Computed values

* CaAuP (Amm2): AM05 conventional cell volume 123.3 Å³, number of formula units Z 2